According to r2SCAN+rVV10, KInI<sub>2</sub> (P4/mmm) has a formation energy from the elements of -1.08 eV per atom.

At the r2SCAN level, cobalt sesquiselenide (R-3c) shows a principal component of the electric field gradient at the cobalt site of 0.92 ×10²¹ V/m², an EFG asymmetry (Co) of 0.00, a Co NQCC (absolute value) of 9.38 MHz, a position of the highest-frequency peak in the cobalt NQR spectrum of 2.01 MHz, a principal component of the electric field gradient at the selenium site of -10.7 ×10²¹ V/m² and an EFG asymmetry (Se) of 0.20.

According to r2SCAN, MoNi<sub>2</sub>Rh<sub>6</sub> (C2/m) has a Ni NQCC (absolute value) of 1.18 MHz and a position of the highest-frequency peak in the nickel NQR spectrum of 0.668 MHz.

At the r2SCAN level, Tl<sub>2</sub>NpF<sub>6</sub> (Cmcm) shows a volume per atom of 17.4 Å3/atom.

At the r2SCAN level, PdPtTe<sub>2</sub> (C2/m) shows an electronic density of states near the Fermi level (within about 0.4 eV) of 0.490 states/eV per atom, an ω<sub>max</sub>(Γ) of the simulation cell of 157.5 1/cm and a ΔH<sub>mix</sub> relative to PdTe (P63/mmc) and PtTe (P63/mmc) of -20.43 meV per atom.

According to r2SCAN, layered perovskite K<sub>2</sub>MgF<sub>4</sub> has a dimensionless Fröhlich coupling strength for electrons of 4.57, an e⁻ polaron binding energy of 218 meV, a polaron mass for electrons of 1.8 m_e, a valence-band Fröhlich constant of 13.6 and an effective LO phonon energy ħω_LO of 45 meV.

At the r2SCAN+rVV10 level, Rb<sub>3</sub>CaCe<sub>3</sub>Se<sub>8</sub> (R-3m) shows a Ce magnetic moment of 0.42 μB.

At the r2SCAN+rVV10 level, a (102)-oriented surface of CdIn<sub>2</sub>SiAs<sub>4</sub> (I-42m) shows a surface ionization potential (IP) of 5.20 eV.

According to r2SCAN+rVV10, InSnSe (P-3m1) has an average QTAIM atomic volume of In of 25.1 Å3, an average QTAIM atomic volume of Sn of 32.4 Å3 and an average QTAIM atomic volume of Se of 36.9 Å3.

At the HSE06 level, a Nb dopant on a Si site in Zn<sub>2</sub>Si<sub>2</sub>As<sub>3</sub>P (C2) shows an ε(+1/0) − E<sub>v</sub> of 0.41 eV, an E<sub>c</sub> − ε(+1/0) of 1.38 eV, an ε(0/−1) − E<sub>v</sub> of 1.23 eV and an E<sub>c</sub> − ε(0/−1) of 0.56 eV.

At the r2SCAN+rVV10 with HSE06 band edges level, MoTe2 on WSe2 (remark: this method failed a lab check: barrier for holes) shows a VBO (WSe<sub>2</sub> − MoTe<sub>2</sub>) of -0.125 eV.

At the r2SCAN shifted to the HSE06 gap level, Sr<sub>2</sub>Zn<sub>2</sub>O<sub>2</sub>SeS (P3m1) shows an ordinary refractive index at 589 nm of 2.26 and a refractive index n<sub>c</sub> at 589 nm of 2.08.